Computed values

## Cu<sub>3</sub>Ag (No. 139)
r2SCAN results
optical absorption per unit volume of a small spherical particle in water between 400 and 700 nm: 31 μm²/μm³
optical absorption per unit volume of a small spherical particle in water between 700 and 1350 nm: 0.71 μm²/μm³

## ZrRu<sub>3</sub>Ga<sub>2</sub> (No. 123)
r2SCAN results
optical absorption per unit volume of a small spherical particle in water between 400 and 700 nm: 9.8 μm²/μm³
optical absorption per unit volume of a small spherical particle in water between 700 and 1350 nm: 8.5 μm²/μm³

## DyCoGa5 (P4/mmm)
r2SCAN results
optical absorption per unit volume of a small spherical particle in water between 400 and 700 nm: 9.3 μm²/μm³
optical absorption per unit volume of a small spherical particle in water between 700 and 1350 nm: 5.2 μm²/μm³

## Hf<sub>3</sub>ZrCo (No. 65)
r2SCAN results
optical absorption per unit volume of a small spherical particle in water between 400 and 700 nm: 14 μm²/μm³
optical absorption per unit volume of a small spherical particle in water between 700 and 1350 nm: 5.0 μm²/μm³

## TiNbGe (No. 129)
r2SCAN results
optical absorption per unit volume of a small spherical particle in water between 400 and 700 nm: 12 μm²/μm³
optical absorption per unit volume of a small spherical particle in water between 700 and 1350 nm: 4.8 μm²/μm³

## Y<sub>3</sub>Pd<sub>2</sub>Zn (No. 123)
r2SCAN results
optical absorption per unit volume of a small spherical particle in water between 400 and 700 nm: 29 μm²/μm³
optical absorption per unit volume of a small spherical particle in water between 700 and 1350 nm: 6.7 μm²/μm³

## Co<sub>2</sub>Al<sub>3</sub>Si (No. 227)
r2SCAN results
optical absorption per unit volume of a small spherical particle in water between 400 and 700 nm: 14 μm²/μm³
optical absorption per unit volume of a small spherical particle in water between 700 and 1350 nm: 4.7 μm²/μm³

## Pd3PtBi4 (Cm)
r2SCAN results
optical absorption per unit volume of a small spherical particle in water between 400 and 700 nm: 13 μm²/μm³
optical absorption per unit volume of a small spherical particle in water between 700 and 1350 nm: 3.9 μm²/μm³

## SrRh3Ga2 (P6/mmm)
r2SCAN results
optical absorption per unit volume of a small spherical particle in water between 400 and 700 nm: 24 μm²/μm³
optical absorption per unit volume of a small spherical particle in water between 700 and 1350 nm: 5.7 μm²/μm³

## CaPd<sub>2</sub>Al<sub>3</sub> (No. 63)
r2SCAN results
optical absorption per unit volume of a small spherical particle in water between 400 and 700 nm: 20 μm²/μm³
optical absorption per unit volume of a small spherical particle in water between 700 and 1350 nm: 6.8 μm²/μm³

## Pd<sub>5</sub>Pt<sub>4</sub>Si<sub>4</sub> (No. 87)
r2SCAN results
optical absorption per unit volume of a small spherical particle in water between 400 and 700 nm: 18 μm²/μm³
optical absorption per unit volume of a small spherical particle in water between 700 and 1350 nm: 4.6 μm²/μm³

## PdPtSb (No. 129)
r2SCAN results
optical absorption per unit volume of a small spherical particle in water between 400 and 700 nm: 19 μm²/μm³
optical absorption per unit volume of a small spherical particle in water between 700 and 1350 nm: 5.5 μm²/μm³

## ScZrPd<sub>14</sub> (No. 123)
r2SCAN results
optical absorption per unit volume of a small spherical particle in water between 400 and 700 nm: 13 μm²/μm³
optical absorption per unit volume of a small spherical particle in water between 700 and 1350 nm: 5.4 μm²/μm³

## MgHf<sub>4</sub>Zr<sub>5</sub> (No. 123)
r2SCAN results
optical absorption per unit volume of a small spherical particle in water between 400 and 700 nm: 17 μm²/μm³
optical absorption per unit volume of a small spherical particle in water between 700 and 1350 nm: 4.8 μm²/μm³

## Y<sub>2</sub>CuAl (No. 225)
r2SCAN results
optical absorption per unit volume of a small spherical particle in water between 400 and 700 nm: 17 μm²/μm³
optical absorption per unit volume of a small spherical particle in water between 700 and 1350 nm: 6.2 μm²/μm³

## BaSr<sub>2</sub>Cu<sub>2</sub> (No. 127)
r2SCAN results
optical absorption per unit volume of a small spherical particle in water between 400 and 700 nm: 34 μm²/μm³
optical absorption per unit volume of a small spherical particle in water between 700 and 1350 nm: 7.3 μm²/μm³